First-principles data

Ga2In2GeO8 (space group C2/m, No. 12) was studied in DFT (r2SCAN), where its unit cell volume equals 325.3 Å³, its number of atoms in the cell equals 26 and its volume per atom equals 12.51 Å³.

ThSi2 (space group P6/mmm) was studied in PET-OMat-S (machine-learned potential), where its unit cell volume (Z = 1) equals 61.45 Å³.

Within DFT (r2SCAN), YInO3 (space group Pm) is found to have a unit cell volume of 259.6 Å³ and a number of formula units Z of 4.

Within hybrid DFT (HSE06), ZnInCaSi2 (space group I-4m2, No. 119) is found to have a unit cell volume of 212.1 Å³ and a number of atoms in the cell of 10.

Within DFT (r2SCAN), WLuN2 (space group Pnma, No. 62) is found to have a unit cell volume of 184.2 Å³, a number of atoms in the cell of 16 and a volume per atom of 11.51 Å³.

Rh2CoSe3S (space group R-3m, No. 166) was studied in SevenNet-0 (machine-learned potential), where its unit cell volume (hexagonal axes) equals 775.2 Å³ and its number of atoms in the cell equals 42.

Ta3WO8 (space group C2/m) was studied in DFT (PBEsol), where its unit cell volume equals 276.5 Å³ and its number of atoms in the cell equals 24.

Within DFT (r2SCAN), RhAgRb2F6 (space group Fm-3m, No. 225) is found to have a unit cell volume of 652.7 Å³ and a number of atoms in the cell of 40.

Pb2CaSbBr2Cl (space group P4/mmm) was studied in HISS, where its unit cell volume equals 238.3 Å³ and its number of atoms in the cell equals 7.

Within DFT (r2SCAN), Ga4GeS7 (space group Pc, No. 7) is found to have a unit cell volume of 554.9 Å³, a number of atoms in the cell of 24 and a volume per atom of 23.12 Å³.

AlGa2In2P5 (space group R3m, No. 160) was studied in DFT (PBEsol), where its unit cell volume (hexagonal axes) equals 667.2 Å³ and its number of formula units Z equals 3.

TaWSi4 (space group P4/mmm) was studied in DFT (PBE), where its unit cell volume equals 85.37 Å³ and its number of atoms in the cell equals 6.

RbAsSe2 (space group C2/c, No. 15) was studied in r2SCAN+rVV10, where its unit cell volume (Z = 16) equals 2108 Å³ and its volume per atom equals 32.93 Å³.

Within r2SCAN+SOC, AgWHf (space group P4/nmm, No. 129) is found to have a unit cell volume (Z = 2) of 107.1 Å³.

V2BiYO8 (space group I-4m2, No. 119) was studied in DFT (r2SCAN), where its unit cell volume (24 atoms) equals 332.5 Å³.

Within DFT (PBEsol), Ni3Pt2Co3Fe8 (space group Amm2, No. 38) is found to have a unit cell volume of 369.1 Å³, a number of formula units Z of 2 and a volume per atom of 11.54 Å³.

Ga6Ca (space group Pm-3m, No. 221) was studied in DFT (r2SCAN), where its unit cell volume (7 atoms) equals 204.7 Å³.

ordered Ge0.25Si0.75O2 (space group C2/m, No. 12) was studied in DFT (PBE), where its unit cell volume (24 atoms) equals 203.6 Å³.

Within WC, B2 ZnNi is found to have a unit cell volume of 23.01 Å³ and a number of formula units Z of 1.

Within r2SCAN+U, LaZnNiFeO6 (space group Cm) is found to have a unit cell volume (Z = 2) of 212.8 Å³.

Ta5Ti2 (space group I4/mmm, No. 139) was studied in DFT (r2SCAN), where its unit cell volume (14 atoms) equals 250.9 Å³ and its volume per atom equals 17.92 Å³.

Sn5Ni4Ge3 (space group P-43m, No. 215) was studied in DFT (PBEsol), where its unit cell volume equals 217.7 Å³, its number of formula units Z equals 1 and its volume per atom equals 18.14 Å³.

Ga3Ir3NbTa2 (space group Ama2, No. 40) was studied in DFT (r2SCAN), where its unit cell volume equals 556.9 Å³ and its number of atoms in the cell equals 36.

Within DFT (PBE), ScNiSi3 (space group Cmmm) is found to have a unit cell volume of 306.2 Å³ and a number of formula units Z of 4.

HgGa2Se2 (space group R-3m) was studied in vdW-DF3-opt2, where its unit cell volume (hexagonal axes) equals 405.8 Å³ and its number of atoms in the cell equals 15.

Cs2ZnSnSe4 (space group I-42m) was studied in DFT (PBEsol), where its unit cell volume (16 atoms) equals 497.3 Å³.

Within PET-OMat-S (machine-learned potential), PtNi3Co2Si6 (space group Pm, No. 6) is found to have a unit cell volume of 144.7 Å³ and a number of formula units Z of 1.

thallium bismuth disulfide (space group R-3m, No. 166) was studied in DFT (PBEsol), where its unit cell volume (hexagonal axes) equals 313.6 Å³, its number of atoms in the cell equals 12 and its volume per atom equals 26.14 Å³.

PdMnCa2Si (space group Cmcm, No. 63) was studied in DFT (r2SCAN), where its unit cell volume (20 atoms) equals 436.4 Å³.

Within rVV10, Nb4Se3S5 (space group Cm, No. 8) is found to have a unit cell volume of 505.0 Å³ and a number of formula units Z of 2.

Zn2Ni (space group P-3m1, No. 164) was studied in DFT (r2SCAN), where its unit cell volume equals 36.75 Å³ and its number of atoms in the cell equals 3.

Mg6S3SeTe2 (space group P3m1, No. 156) was studied in DFT (LDA), where its unit cell volume (Z = 1) equals 306.2 Å³.